HoLiGe (P-62m, hexagonal) by r2SCAN → mean on-site interatomic force constant (IFC) for Li 54 N/m, mean on-site interatomic force constant (IFC) for Ho 104 N/m, mean on-site interatomic force constant (IFC) for Ge 102 N/m
CdCuAgSiS₄ (I-4, tetragonal) by r2SCAN → mean on-site interatomic force constant (IFC) for Ag 52 N/m, mean on-site interatomic force constant (IFC) for Cu 60 N/m, mean on-site interatomic force constant (IFC) for Cd 83 N/m, mean on-site interatomic force constant (IFC) for Si 276 N/m, mean on-site interatomic force constant (IFC) for S 158 N/m
Sn₃GeS₄ (Pm, monoclinic) by r2SCAN+rVV10 → mean on-site interatomic force constant (IFC) for Sn 86 N/m, mean on-site interatomic force constant (IFC) for Ge 88 N/m, mean on-site interatomic force constant (IFC) for S 90 N/m
Na2HfSi2O7 (P-1) by r2SCAN → mean on-site interatomic force constant (IFC) for Na 44 N/m, mean on-site interatomic force constant (IFC) for Hf 411 N/m, mean on-site interatomic force constant (IFC) for Si 748 N/m, mean on-site interatomic force constant (IFC) for O 310 N/m
HgCd7Te8 (F-43m) by r2SCAN+rVV10 → mean on-site interatomic force constant (IFC) for Hg 62 N/m, mean on-site interatomic force constant (IFC) for Cd 76 N/m, mean on-site interatomic force constant (IFC) for Te 105 N/m
Al₄Fe₃Mn (P4/mmm, tetragonal) by r2SCAN → mean on-site interatomic force constant (IFC) for Mn 159 N/m, mean on-site interatomic force constant (IFC) for Fe 135 N/m, mean on-site interatomic force constant (IFC) for Al 151 N/m
MoDyO₄F (P2₁/c, monoclinic) by r2SCAN → mean on-site interatomic force constant (IFC) for Dy 223 N/m, mean on-site interatomic force constant (IFC) for Mo 946 N/m, mean on-site interatomic force constant (IFC) for O 265 N/m, mean on-site interatomic force constant (IFC) for F 106 N/m
MoSc₆O₁₂ (R-3, rhombohedral) by r2SCAN → mean on-site interatomic force constant (IFC) for Sc 241 N/m, mean on-site interatomic force constant (IFC) for Mo 501 N/m, mean on-site interatomic force constant (IFC) for O 206 N/m
Ga₂GeO₄F₂ (Pnma, orthorhombic) by r2SCAN → mean on-site interatomic force constant (IFC) for Ga 318 N/m, mean on-site interatomic force constant (IFC) for Ge 567 N/m, mean on-site interatomic force constant (IFC) for O 288 N/m, mean on-site interatomic force constant (IFC) for F 147 N/m
NbAu₃Te₄ (P-43m, cubic) by r2SCAN+rVV10 → mean on-site interatomic force constant (IFC) for Au 86 N/m, mean on-site interatomic force constant (IFC) for Nb 217 N/m, mean on-site interatomic force constant (IFC) for Te 136 N/m
Cu2ZnMnTe4 (I-42m) by r2SCAN+rVV10 → mean on-site interatomic force constant (IFC) for Cu 82 N/m, mean on-site interatomic force constant (IFC) for Zn 81 N/m, mean on-site interatomic force constant (IFC) for Mn 108 N/m, mean on-site interatomic force constant (IFC) for Te 112 N/m
FeK₂F₅ (C2/m, monoclinic) by r2SCAN+U → mean on-site interatomic force constant (IFC) for K 42 N/m, mean on-site interatomic force constant (IFC) for Fe 353 N/m, mean on-site interatomic force constant (IFC) for F 102 N/m
InNaK₂Cl₆ (P2₁/c, monoclinic) by r2SCAN+rVV10 → mean on-site interatomic force constant (IFC) for K 29 N/m, mean on-site interatomic force constant (IFC) for Na 39 N/m, mean on-site interatomic force constant (IFC) for In 169 N/m, mean on-site interatomic force constant (IFC) for Cl 59 N/m
Sc2(CN2)3 (R-3c) by r2SCAN → mean on-site interatomic force constant (IFC) for Sc 217 N/m, mean on-site interatomic force constant (IFC) for C 897 N/m, mean on-site interatomic force constant (IFC) for N 524 N/m
Cs2CoS2 (Ibam) by r2SCAN+rVV10 → mean on-site interatomic force constant (IFC) for Cs 34 N/m, mean on-site interatomic force constant (IFC) for Co 118 N/m, mean on-site interatomic force constant (IFC) for S 88 N/m
Y₂BaGe₃O₁₀ (P2₁/m, monoclinic) by r2SCAN → mean on-site interatomic force constant (IFC) for Ba 90 N/m, mean on-site interatomic force constant (IFC) for Y 243 N/m, mean on-site interatomic force constant (IFC) for Ge 588 N/m, mean on-site interatomic force constant (IFC) for O 245 N/m
CsCl-type RuTi by r2SCAN → mean on-site interatomic force constant (IFC) for Ti 183 N/m, mean on-site interatomic force constant (IFC) for Ru 224 N/m
Pt₂Te₃ (R-3m, rhombohedral) by r2SCAN+rVV10 → mean on-site interatomic force constant (IFC) for Pt 199 N/m, mean on-site interatomic force constant (IFC) for Te 135 N/m
wurtzite BeTe (P6₃mc, hexagonal) by r2SCAN → mean on-site interatomic force constant (IFC) for Be 105 N/m, mean on-site interatomic force constant (IFC) for Te 144 N/m
Zn₄CdSe₅ (R3m, rhombohedral) by r2SCAN → mean on-site interatomic force constant (IFC) for Cd 105 N/m, mean on-site interatomic force constant (IFC) for Zn 93 N/m, mean on-site interatomic force constant (IFC) for Se 134 N/m
Sr6UO8 (Fm-3m) by r2SCAN+U → mean on-site interatomic force constant (IFC) for Sr 117 N/m, mean on-site interatomic force constant (IFC) for U 370 N/m, mean on-site interatomic force constant (IFC) for O 101 N/m
C₇H₇MnN₇O (Cc, monoclinic) by r2SCAN+rVV10 → mean on-site interatomic force constant (IFC) for Mn 127 N/m, mean on-site interatomic force constant (IFC) for C 809 N/m, mean on-site interatomic force constant (IFC) for O 455 N/m, mean on-site interatomic force constant (IFC) for N 678 N/m, mean on-site interatomic force constant (IFC) for H 228 N/m
ScGeNbO₆ (P4₂nm, tetragonal) by r2SCAN → mean on-site interatomic force constant (IFC) for Sc 245 N/m, mean on-site interatomic force constant (IFC) for Ge 366 N/m, mean on-site interatomic force constant (IFC) for Nb 455 N/m, mean on-site interatomic force constant (IFC) for O 229 N/m
scheelite-type HfGeO₄ by r2SCAN → mean on-site interatomic force constant (IFC) for Hf 358 N/m, mean on-site interatomic force constant (IFC) for Ge 522 N/m, mean on-site interatomic force constant (IFC) for O 277 N/m